First-principles data

According to LDA, AuIn2 (Fm-3m) (-0.5% biaxial strain in the (110) plane) has a lowest optical phonon at the zone centre (negative if imaginary) of 124.0 cm⁻¹.
At the r2SCAN level, Ga3Al2N2As3 (No. 160) shows a lowest optical phonon at the zone centre (negative if imaginary) of 49.52 cm⁻¹.
According to PBEsol, Sb3Se2 (No. 166) ((0001) in-plane biaxial strain of -3.6%, no out-of-plane cell relaxation) has a lowest optical phonon at the zone centre (negative if imaginary) of 54.19 cm⁻¹.
At the PBEsol level, ordered AgAlSe1.5Te0.5 (No. 5) shows a lowest optical phonon at the zone centre (negative if imaginary) of 25.45 cm⁻¹.
According to HSEsol, Mo2GaC MAX phase (P63/mmc) has a lowest optical phonon at the zone centre (negative if imaginary) of 83.76 cm⁻¹.
According to PBEsol, rhombohedral bismuth ferrite (-1.5% strain along [0001], no Poisson relaxation) has a lowest optical phonon at the zone centre (negative if imaginary) of 92.93 cm⁻¹.
At the PET-OMAD-S (machine-learned potential) level, Sc3RhGa2 (P4/mmm) shows a lowest optical phonon at the zone centre (negative if imaginary) of 100.7 cm⁻¹.
According to HISS, Ba2Sn3O8 (C2/m) (+0.75% biaxial strain in the (001) plane) has a lowest optical phonon at the zone centre (negative if imaginary) of 100.2 cm⁻¹.
At the PBEsol level, Ti2Al3 (No. 43) shows a lowest optical phonon at the zone centre (negative if imaginary) of 86.93 cm⁻¹, an electron-phonon coupling constant λ of 0.238 and an electrons' mean free path at 300 K of 6.291 nm.
At the PET-MAD-S 1.6 (machine-learned potential) level, A15 Ti3Sb shows a lowest optical phonon at the zone centre (negative if imaginary) of 94.13 cm⁻¹.
At the r2SCAN+D3(BJ)-ATM level, InAlWO6 (No. 163) shows a lowest optical phonon at the zone centre (negative if imaginary) of 105.6 cm⁻¹, a mean electronic relative permittivity of 4.595, a long-wavelength refractive index (mean over directions) of 2.144 and a birefringence (extraordinary less ordinary index) of -0.110.
According to PET-MAD-S 1.6 (machine-learned potential), Pb3Ge2Se2Te3 (No. 44) (fixed Pb3Sn2Se2Te3 cell) has a lowest optical phonon at the zone centre (negative if imaginary) of -113.2 cm⁻¹.